| compound | symmetry | functional | remark | result |
|---|---|---|---|---|
| Ga2AlAs3 | Cm | GGA-PBEsol | - | volume of the conventional unit cell (Z = 4) 552.1 Å³ |
| Mn3Pb | P4mm | r²SCAN | - | cell volume V 71.51 Å³; number of atoms in the cell 4 |
| Al1 Mo2 Ti3 | P4/mmm | EAM (force field) | doubtful: it relaxed to a cell whose proportions differ from the given one's by over 8% | conventional cell volume (Z = 1) 101.2 Å³ |
| Mn2 Ni9 Pt1 | Cmmm | SevenNet-l3i5 (machine-learned potential) | - | volume of the unit cell (24 atoms) 274.1 Å³; volume per atom 11.42 Å³ |
| half-Heusler NbIrGe | F-43m | optB88-vdW | - | unit cell volume (Z = 4) 219.3 Å³ |
| Au1 W1 Zr2 | Fm-3m | HSE | - | volume of the unit cell (Z = 4) 304.0 Å³; volume per atom 19.00 Å³ |
| corundum-type Mg4Ta2O9 | P-3c1 | RPBE | - | cell volume V (30 atoms) 342.3 Å³; volume per atom 11.41 Å³ |
| zinc-blende InP | F-43m | GFN1-xTB (tight binding) | - | volume of the unit cell (8 atoms) 213.3 Å³ |
| Ag2 Cd1 Se4 Si1 | I-42m | r²SCAN | - | cell volume V 411.5 Å³; number of formula units Z 2 |
| Al4 Ir1 Ni2 Rh1 | Pmm2 | MACE-MPA-0 (machine-learned potential) | - | unit cell volume (Z = 1) 103.2 Å³ |
| Cs2N3Br | P4/mbm | GGA-PBEsol | - | volume of the conventional unit cell 320.4 Å³; number of atoms in the cell 12; volume per atom 26.70 Å³ |
| Co1 Ta2 | I4/mcm | r²SCAN | - | unit cell volume 184.0 Å³; number of formula units Z 4 |
| Fe2 Ru1 Sn3 | Imma | GGA-PBEsol | - | volume of the conventional unit cell 431.5 Å³; number of formula units Z 4 |
| Al3 Co2 Cu1 | P4/mmm | MACE-MPA-0 (machine-learned potential) | - | volume of the conventional unit cell 72.19 Å³; number of formula units Z 1; volume per atom 12.03 Å³ |
| diamond-cubic Ge | - | GGA-PBEsol | - | cell volume 183.9 Å³; number of atoms in the cell 8; volume per atom 22.99 Å³ |
| beta-CuCNS | R3m | GGA-PBEsol | - | cell volume V (hexagonal axes) 199.7 Å³; number of atoms in the cell 12 |
| Ge3 Si1 | P-4m2 | optB88-vdW | - | unit cell volume 92.87 Å³; number of atoms in the cell 4; volume per atom 23.22 Å³ |
| H1 O2 Rh1 | P2_1/m | r²SCAN | - | conventional cell volume (8 atoms) 74.96 Å³ |
| Ca2FeNbO6 | P4/mmm | GGA-PBE | - | conventional cell volume (Z = 1) 121.2 Å³; volume per atom 12.12 Å³ |
| B1 Cr6 Si1 Sn1 | P-6 | BLYP | - | volume of the unit cell 116.7 Å³; number of atoms in the cell 9 |
| La1 Te4 Tl5 | C2/m | PET-MAD-S 1.6 (machine-learned potential) | - | cell volume V 772.3 Å³; number of formula units Z 2; volume per atom 38.61 Å³ |
| Ge2 Sn1 V1 | Pmc2_1 | HSE | - | unit cell volume (Z = 2) 160.8 Å³ |
| Al2 Ga1 Li3 S6 | Cm | LDA | - | cell volume V 403.8 Å³; number of formula units Z 2; volume per atom 16.82 Å³ |
| Mn1 O2 | Fd-3m | PET-OMat-S (machine-learned potential) | not the ground state | cell volume (Z = 16) 555.7 Å³ |
| O1 S2 Si1 Zr2 | P4/nmm | GGA-PBE | - | unit cell volume (Z = 2) 186.5 Å³; volume per atom 15.54 Å³ |
| Cs1 F6 Li1 Zr1 | P-31c | HSE | - | unit cell volume (18 atoms) 341.9 Å³ |
| CaYPS | P4/mmm | MACE-MPA-0 (machine-learned potential) | - | unit cell volume 92.22 Å³; number of formula units Z 1 |
| Cd3 Se4 Zn1 | R3m | r²SCAN | - | cell volume (hexagonal axes, 24 atoms) 654.5 Å³ |
| Ta2 Ti1 W3 | Cmm2 | HSE | - | unit cell volume 199.7 Å³; number of atoms in the cell 12 |
| Ba3Cu2Au2 | Imm2 | GGA-PBE | - | unit-cell volume (14 atoms) 435.3 Å³ |
| Ag2 Pt1 Zr1 | Cmcm | SOGGA | - | cell volume V 274.9 Å³; number of atoms in the cell 16 |
| Ag3 Hg2 In3 Te8 | P-4 | r2SCAN+D4 | - | cell volume (Z = 1) 543.6 Å³ |